Calculated properties

According to DFT-PBEsol, Nb2Co4Al3 (space group P-3m1) has a net spin moment of 0.34 μB per atom.
According to DFT (r2SCAN), ScRu2 (space group Fd-3m, #227) has a net spin moment of 0.10 μB per atom.
At the r²SCAN+rVV10 level, NaAlTe2 (space group I4/mcm, #140) shows a net spin moment of 0.00 μB per atom.
At the DFT (r2SCAN) level, Ca2AlRhO6 (space group C2/m, #12) shows a net spin moment of 0.20 μB per atom.